Calculated properties

| Formula | Symmetry | Case | expt. | Functional | Remark | Result |
|---|---|---|---|---|---|---|
| HfMoCO | P3m1 | - | - | PBEsol | - | electron-phonon resistivity at 300 K 60.7 micro-ohm cm |
| T-La2CuO4 | I4/mmm | - | La2CuO4 (Cmce): density 7.03 g/cm³ (single crystal, annealed in N2) | r2SCAN | - | density ρ 7.14 g/cm3; cohesive energy 6.15 eV/atom |
| La1 Na1 O4 | #88 | - | - | r2SCAN | - | density ρ 4.43 g/cm3; cohesive energy 4.64 eV/atom |
| fluorite-type barium fluoride | - | pressurized to 8 GPa | BaF2 (fluorite, Fm-3m) at ambient pressure: smallest direct gap 11.0 eV (single crystal, Γ15-Γ1 interband transition, above exciton peak, reflection spectra) | GW (G0W0@LDA) | - | calculated minimum direct band gap 10.60 eV |
| In₂Te₃ (diindium tritelluride) | #166 | - | In2Te3 (F-43m): formation enthalpy -191.6 kJ/mol (298.15 K) | LDA | doubtful: it includes the strain energy of another functional's geometry | ΔHf -0.25 eV/atom |
| Se1 Te1 W1 | - | 2D sheet, bilayer, one layer rotated by 180°, Se directly above W | - | r2SCAN+rVV10 | doubtful | ionization energy 4.11 eV |
| Cl9 P1 Te1 | #85 | - | - | HSE06 | - | calculated band gap 2.14 eV |
| zinc-blende BeS | F-43m | - | - | PBEsol | - | Hill-averaged Poisson ratio 0.222; polycrystalline longitudinal sound velocity 8.769 km s⁻¹; polycrystalline transverse sound velocity 5.240 km s⁻¹; Debye temperature ΘD from the average sound velocity 713.4 K |